Computed values

ordered Hf0.5Zr0.5Pd2 in Cmmm
functional: WC
near-Fermi-level density of states (DOS, window half-width ≈ 0.4 eV): 0.544 states/eV per atom

Ga2SbTe3Se in Cm
functional: DFT (PBEsol)
near-Fermi-level density of states (DOS, window half-width ≈ 0.4 eV): 0.420 states/eV per atom
highest phonon frequency at q = 0 for the cell used in the calculation: 241.0 cm^-1

U3O8 in Cmmm, +2.25% biaxial strain in the (010) plane, other dimensions held
functional: PBEsol+U
remark: doubtful
near-Fermi-level density of states (DOS, window half-width ≈ 0.4 eV): 0.341 states/eV per atom
spin polarization ratio near the Fermi energy: 86.61 %

AuAgRh2Ba4N2 in P4/mmm, ordered P4/mmm structure with 0% unlike-atom pairs
functional: r2SCAN+SOC
near-Fermi-level density of states (DOS, window half-width ≈ 0.4 eV): 0.402 states/eV per atom

CuAgSb in F-43m
functional: HISS
near-Fermi-level density of states (DOS, window half-width ≈ 0.4 eV): 0.319 states/eV per atom

CuSiS3 in Pmma
functional: HSE06+D3(BJ)
near-Fermi-level density of states (DOS, window half-width ≈ 0.4 eV): 0.226 states/eV per atom
isotropic shear modulus μ (Hill approximation): 17.92 GPa
E_VRH: 46.61 GPa
highest phonon frequency at q = 0 for the cell used in the calculation: 569.4 cm^-1
Poisson's ratio (Hill): 0.301

HfWCr4 in F-43m, Ti substituting for Cr, 1 in 16
functional: DFT (r2SCAN)
near-Fermi-level density of states (DOS, window half-width ≈ 0.4 eV): 0.809 states/eV per atom

Au3In in Pm-3m
functional: SCAN
near-Fermi-level density of states (DOS, window half-width ≈ 0.4 eV): 0.319 states/eV per atom

Sn2InNi3 in P6/mmm, neutral Sn vacancy, supercell of 36 atoms
functional: optB88-vdW
near-Fermi-level density of states (DOS, window half-width ≈ 0.4 eV): 0.473 states/eV per atom

Ta4Se3S5 in Cm
functional: rev-vdW-DF2
near-Fermi-level density of states (DOS, window half-width ≈ 0.4 eV): 0.493 states/eV per atom

Zr3SnSTe7 in P3m1, -3.6% biaxial strain parallel to (0001)
functional: hybrid DFT (HSE06)
near-Fermi-level density of states (DOS, window half-width ≈ 0.4 eV): 0.244 states/eV per atom

In2PdNi in P4/mmm
functional: DFT (r2SCAN)
near-Fermi-level density of states (DOS, window half-width ≈ 0.4 eV): 0.406 states/eV per atom
highest phonon frequency at q = 0 for the cell used in the calculation: 204.6 cm^-1
mixing enthalpy with respect to Pm-3m PdIn and Pm-3m NiIn: 30.19 meV per atom

Pt3Mo8W in P2/m
functional: r2SCAN+SOC
near-Fermi-level density of states (DOS, window half-width ≈ 0.4 eV): 0.797 states/eV per atom

NbZrB2 in Amm2, neutral Zr vacancy, supercell of 28 atoms
functional: HISS
near-Fermi-level density of states (DOS, window half-width ≈ 0.4 eV): 0.294 states/eV per atom

Re2U in Cmcm
functional: OFR2
near-Fermi-level density of states (DOS, window half-width ≈ 0.4 eV): 1.605 states/eV per atom

AlCoMo3Nb3 in R3, Pd atom occupying a Co lattice site, 1 out of 4
functional: hybrid DFT (HSE06)
near-Fermi-level density of states (DOS, window half-width ≈ 0.4 eV): 0.658 states/eV per atom
spin polarization ratio near the Fermi energy: 6.63 %
total spin moment ms of the cell: 9.11 Bohr magnetons
largest atomic spin magnetic moment: 2.232 Bohr magnetons

CdB2C2 in Pnnm
functional: SOGGA
near-Fermi-level density of states (DOS, window half-width ≈ 0.4 eV): 0.114 states/eV per atom
highest phonon frequency at q = 0 for the cell used in the calculation: 1101 cm^-1

Ti2AgAl3 in R-3m
functional: DFT (PBEsol)
near-Fermi-level density of states (DOS, window half-width ≈ 0.4 eV): 0.881 states/eV per atom
spin polarization ratio near the Fermi energy: -1.25 %

Ni7Ir3 in C2/m, neutral Ni vacancy (site 2 of 4), supercell of 30 atoms
functional: mBEEF
near-Fermi-level density of states (DOS, window half-width ≈ 0.4 eV): 1.525 states/eV per atom

delta-Ni2Al3, Pb atom occupying an Al lattice site (11-fold site), 1 out of 18
functional: MS-PBEl
near-Fermi-level density of states (DOS, window half-width ≈ 0.4 eV): 0.271 states/eV per atom

Fe2Zr3Si3 in Cmcm, Sn atom occupying a Si lattice site (next to 2 Fe and 7 Zr), 1 out of 18
functional: DFT (PBEsol)
near-Fermi-level density of states (DOS, window half-width ≈ 0.4 eV): 0.822 states/eV per atom

SnLaSe in I4/mmm
functional: hybrid DFT (HSE06)
near-Fermi-level density of states (DOS, window half-width ≈ 0.4 eV): 0.378 states/eV per atom

NiInGe in F-43m
functional: BEEF-vdW
near-Fermi-level density of states (DOS, window half-width ≈ 0.4 eV): 0.378 states/eV per atom

MnTiBa2Se6 in P-3m1
functional: TM
near-Fermi-level density of states (DOS, window half-width ≈ 0.4 eV): 0.367 states/eV per atom
spin polarization ratio near the Fermi energy: 0.34 %
largest atomic spin magnetic moment: 2.727 Bohr magnetons